Calculations on SnSb2Te4 in R-3m with HSEsol yield a calculated largest spacing between adjacent energy levels near the Fermi level of 0.419 eV and a calculated energy separation between the highest filled and lowest empty states of 0.419 eV.

With PBE+D3(BJ), we obtain for a neutral oxygen vacancy defect (next to 1 Cd and 3 Zn) in CdZn2O3 in P3m1 (24 atoms/cell) a calculated largest spacing between adjacent energy levels near the Fermi level of 1.000 eV and a calculated energy separation between the highest filled and lowest empty states of 1.000 eV.

With hybrid DFT (HSE06), we obtain for La5YO9 in P3m1 a calculated largest spacing between adjacent energy levels near the Fermi level of 5.392 eV and a calculated energy separation between the highest filled and lowest empty states of 5.392 eV.

Experimentally, Si0.5Ge0.5 (alloy, amorphous) has an optical gap of 1.45 eV (film, hydrogenated a-Si,Ge:H, about 50 at.% Ge, glow discharge, Tauc plot). With DFT (r2SCAN), we obtain for substitutional phosphorus on the germanium site in SiGe in P-6m2 (P doping level: 12.5%) a calculated largest spacing between adjacent energy levels near the Fermi level of 0.226 eV and a calculated energy separation between the highest filled and lowest empty states of 0.000 eV.

Calculations on a neutral hafnium vacancy defect in HfZrO4 (HZO) in P-4m2 (24 atoms/cell) with PBE0@PBE yield a calculated largest spacing between adjacent energy levels near the Fermi level of 3.201 eV, a calculated energy separation between the highest filled and lowest empty states of 2.106 eV, a total magnetic moment per cell of 4 Bohr magnetons and a largest local magnetic moment (spin contribution) of 0.409 Bohr magnetons.

When undoped MgTiO3 (geikielite, R-3) is measured, the band gap is 3.7 eV. With hybrid DFT (HSE06), we obtain for substitutional phosphorus on the oxygen site in geikielite (magnesium titanate) (P doping level: 8.33%) a calculated largest spacing between adjacent energy levels near the Fermi level of 1.817 eV, a calculated energy separation between the highest filled and lowest empty states of 1.817 eV, a total magnetic moment per cell of 1 Bohr magnetons and a largest local magnetic moment (spin contribution) of 0.379 Bohr magnetons.

Calculations on Sn substituting for Si (site 3 of 4) in GeSi2 in C2/m (1 in 16) with HSE06@PBE yield a calculated largest spacing between adjacent energy levels near the Fermi level of 1.071 eV and a calculated energy separation between the highest filled and lowest empty states of 1.071 eV.

When undoped Si3N4 (amorphous) is measured, the band gap is 5.0 eV (298 K). Calculations on a neutral N vacancy (site 2 of 2) in β-Si3N4 in P63/m (28-atom cell) with optB86b-vdW yield a calculated largest spacing between adjacent energy levels near the Fermi level of 2.297 eV and a calculated energy separation between the highest filled and lowest empty states of 0.000 eV.

Measurements on undoped Al4C3 (R-3m) find a band gap of 3.0 eV (approximate value). Calculations on a neutral aluminum vacancy defect (site 1 of 2) in rhombohedral aluminum carbide (28 atoms/cell) with DFT (LDA) yield a calculated largest spacing between adjacent energy levels near the Fermi level of 0.877 eV and a calculated energy separation between the highest filled and lowest empty states of 0.000 eV.

In experiments on MoTe2 (phase not stated), the band gap is 1.0 eV (approximate). Calculations on 3R-molybdenum ditelluride with rVV10 yield a calculated largest spacing between adjacent energy levels near the Fermi level of 0.711 eV and a calculated energy separation between the highest filled and lowest empty states of 0.711 eV.

With HSE06@PBE, we obtain for Al2PAs in P3m1 a calculated largest spacing between adjacent energy levels near the Fermi level of 2.391 eV and a calculated energy separation between the highest filled and lowest empty states of 2.391 eV.

Calculations on a neutral aluminum vacancy defect (site 2 of 2) in ScAlN2 in C2/m (24 atoms/cell) with DFT (PBEsol) yield a calculated largest spacing between adjacent energy levels near the Fermi level of 0.964 eV and a calculated energy separation between the highest filled and lowest empty states of 0.000 eV.